optB86b-vdW gives Ca2FeO3Br (space group P4/nmm) (remark: not the ground state) a magnetic moment of 4.24 μB per formula unit.

r2SCAN+rVV10 predicts that La2TiWS6 (space group P-1) has a magnetic moment of 0.13 μB per formula unit.

PBE gives Cu3Fe2Ni5 (space group P4/mmm) (remark: another spin order may be lower) a magnetic moment of 8.03 μB per formula unit.

r2SCAN+U gives MnIn2HfO6 (space group R3) a magnetic moment of 0.00 μB per formula unit.

r2SCAN predicts that CaRuO4 (space group I41/amd) has a magnetic moment of 0.00 μB per formula unit.

PBEsol predicts that xenotime HoPO4 (remark: other calculations of this phase find no net moment) has a magnetic moment of 4.00 μB per formula unit.

r2SCAN predicts that Li2AgNbSi4O12 (space group P21) has a magnetic moment of 0.00 μB per formula unit.

HSE06 predicts that InTiO3 (space group P-31m) has a magnetic moment of 0.00 μB per formula unit.

r2SCAN+rVV10 gives GdBi16CrGe14Te48 (space group P31m) (remark: the magnetic order is undecided) a magnetic moment of 10.00 μB per formula unit.

r2SCAN predicts that Cs2Pb2S3 (space group R32) has a magnetic moment of 0.00 μB per formula unit.

r2SCAN+U gives MgV3O7 (space group Pnma) (remark: the magnetic order is undecided) a magnetic moment of 0.00 μB per formula unit.

r2SCAN gives CAs2O5 (space group P212121) a magnetic moment of 0.00 μB per formula unit.

r2SCAN+rVV10 gives BaSb2O6 (space group P-31m) a magnetic moment of 0.00 μB per formula unit.

r2SCAN gives Fe4CoAs4 (space group I4/m) a magnetic moment of 11.71 μB per formula unit.

r2SCAN predicts that MnCrCo2Ge2 (space group C2/m) (remark: another spin order may be lower) has a magnetic moment of 7.76 μB per formula unit.

r2SCAN predicts that CsSr4YAs4 (space group P2/m) has a magnetic moment of 0.00 μB per formula unit.